DFT results

1. Cu2TaGe in P4/mmm: r²SCAN ΔEf -0.06 eV per atom
2. PtAuZn in P2/m: r²SCAN ΔEf -0.34 eV per atom
3. LaLuV2O8 in I-4m2, 1 + 1 superlattice: r²SCAN ΔEf -3.28 eV per atom
4. NiPtOCl2 in C2/c: TM (remark: doubtful: it includes the strain energy of another functional's geometry) ΔEf -0.47 eV per atom
5. C18H11IN2O in P-1: r2SCAN+rVV10 ΔEf 0.01 eV per atom
6. W2IrRh5 in Amm2: rev-vdW-DF2 (remark: doubtful: it includes the strain energy of another functional's geometry) ΔEf -0.31 eV per atom
7. RaCoIO6 in P312: r²SCAN ΔEf -1.35 eV per atom
8. K3V(O2)4 in I-42m: r²SCAN ΔEf -1.43 eV per atom
9. TlAgSeO4 in I-4: r²SCAN ΔEf -0.68 eV per atom
10. NiBSb2 in Cmmm: r2SCAN+rVV10 ΔEf -0.06 eV per atom
11. Cs2Cd2AsBi in P4mm: r²SCAN ΔEf -0.47 eV per atom
12. L12 Ni3Sn: GGA-PBEsol ΔEf -0.22 eV per atom [experiment: Ni3Sn (MgCd3 type, P63/mmc): formation enthalpy = -24.6 kcal/mol (298 K)]
13. YPd in Cmcm: BEEF-vdW ΔEf -0.90 eV per atom [experiment: YPd (phase not stated): formation enthalpy = -190 kJ/mol (298 K, high temperature calorimetry)]
14. Sc3Li4 in I4/mmm: BLYP (remark: doubtful: it includes the strain energy of another functional's geometry) ΔEf 0.11 eV per atom
15. HfSn2S5Se in P3m1: HSE06+D3(BJ) ΔEf -1.01 eV per atom
16. AgCu2F8 in P21/c: r²SCAN ΔEf -1.47 eV per atom